DFT results

## MgNbB4 (space group P6/mmm)
r2SCAN results
phonon-limited resistivity along the most conductive direction at 300 K: 13.92 μΩ·cm
ρ_max/ρ_min over crystal directions: 1.61
Ziman resistivity ρe-ph at T = 77 K (r²SCAN): 0.86 μΩ·cm
phonon-limited temperature coefficient of resistivity α (r2SCAN, 300 K): 0.512 % per K
electron transport lifetime τtr at 300 K (Drude model, r2SCAN): 10.0 fs
r2SCAN plasma frequency: 5.54 eV

## hexagonal BaPdBi (space group P6_3/mmc, No. 194)
PBEsol results
phonon-limited resistivity along the most conductive direction at 300 K: 50.35 μΩ·cm
ρ_max/ρ_min over crystal directions: 14.71
phonon contribution to the electrical resistivity at 77 K (Ziman formula): 17.36 μΩ·cm
relative temperature coefficient of the electron-phonon resistivity, d(ln ρ)/dT, at 300 K: 0.34 % per K
Drude relaxation time at 300 K: 4.3 fs
unscreened plasma energy ħω_p calculated with the PBEsol functional: 3.94 eV

## Li2PdPtH2 (space group P4/mmm)
r2SCAN results
phonon-limited resistivity along the most conductive direction at 300 K: 2.37 μΩ·cm
ρ_max/ρ_min over crystal directions: 2.15
Ziman resistivity ρe-ph at T = 77 K (r²SCAN): 0.45 μΩ·cm
phonon-limited temperature coefficient of resistivity α (r2SCAN, 300 K): 0.525 % per K
electron transport lifetime τtr at 300 K (Drude model, r2SCAN): 24.7 fs
r2SCAN plasma frequency: 7.34 eV

## hexagonal Nb2BAs (space group P6_3/mmc, No. 194)
PBEsol results
phonon-limited resistivity along the most conductive direction at 300 K: 15.50 μΩ·cm
ρ_max/ρ_min over crystal directions: 2.57
phonon contribution to the electrical resistivity at 77 K (Ziman formula): 2.41 μΩ·cm
relative temperature coefficient of the electron-phonon resistivity, d(ln ρ)/dT, at 300 K: 0.43 % per K
Drude relaxation time at 300 K: 17.1 fs
unscreened plasma energy ħω_p calculated with the PBEsol functional: 3.31 eV

## orthorhombic Th2BeAlSi2 (space group Imm2, No. 44)
PBEsol results
phonon-limited resistivity along the most conductive direction at 300 K: 16.19 μΩ·cm
ρ_max/ρ_min over crystal directions: 1.50
phonon contribution to the electrical resistivity at 77 K (Ziman formula): 2.45 μΩ·cm
relative temperature coefficient of the electron-phonon resistivity, d(ln ρ)/dT, at 300 K: 0.39 % per K
Drude relaxation time at 300 K: 17.8 fs
unscreened plasma energy ħω_p calculated with the PBEsol functional: 3.84 eV

## tetragonal Ca4PdCd3 (space group P4/mmm, No. 123)
PBEsol results
phonon-limited resistivity along the most conductive direction at 300 K: 13.96 μΩ·cm
ρ_max/ρ_min over crystal directions: 1.04
phonon contribution to the electrical resistivity at 77 K (Ziman formula): 3.08 μΩ·cm
relative temperature coefficient of the electron-phonon resistivity, d(ln ρ)/dT, at 300 K: 0.34 % per K
Drude relaxation time at 300 K: 11.2 fs
unscreened plasma energy ħω_p calculated with the PBEsol functional: 5.56 eV

## cubic CuSe (space group F-43m, No. 216)
PBEsol results
phonon-limited resistivity along the most conductive direction at 300 K: 19.41 μΩ·cm
ρ_max/ρ_min over crystal directions: 1.00
phonon contribution to the electrical resistivity at 77 K (Ziman formula): 3.88 μΩ·cm
relative temperature coefficient of the electron-phonon resistivity, d(ln ρ)/dT, at 300 K: 0.35 % per K
Drude relaxation time at 300 K: 7.2 fs
unscreened plasma energy ħω_p calculated with the PBEsol functional: 5.91 eV